DFT results

When monoclinic Cu3(TeO3)2F2 in No. 12 is calculated with r2SCAN+U+rVV10, the magnetic moment per formula unit is 0.00 μB.
We ran GGA-PBEsol on cubic ZrCoPdIn in No. 216 and found that its magnetic moment is 0.00 μB per formula unit.
We ran GGA-PBEsol on orthorhombic Mg4Sc4CoNi in No. 65 and found that its net magnetic moment is 0.24 μB per formula unit.
When vanadium aluminium carbide MAX phase is calculated with r2SCAN meta-GGA, the net magnetic moment is 0.00 μB/formula unit.
We ran r2SCAN meta-GGA on tetragonal Ba2HfTiO6 in No. 123 and found that its magnetic moment is 0.00 μB per formula unit.
We ran r2SCAN meta-GGA on rhombohedral NaEuZn3O5 in No. 160 (remark: the magnetic order is undecided) and found that its net moment per formula unit is 6.0 μB.
When MnCo3 in Pm-3m is calculated with GGA-PBEsol (remark: doubtful), the total magnetic moment per formula unit is 1.25 μB.
When Pm2Se3 in Pnma is calculated with r2SCAN meta-GGA (remark: 4f moments left out), the net magnetic moment is 0.00 μB per formula unit.
When HgNiSe2 in C2/m is calculated with r2SCAN+rVV10, the net moment per formula unit is 0.00 μB.
We ran r2SCAN meta-GGA on orthorhombic Gd2(CN2)NI in No. 65 and found that its net magnetic moment is 0.00 μB per formula unit.
We ran r2SCAN meta-GGA on monoclinic K3LiPtO4 in No. 15 and found that its total magnetic moment is 0.00 μB per formula unit.
We ran r2SCAN+U on monoclinic RbCoF4 in No. 14 and found that its total spin moment is 0.00 μB per formula unit.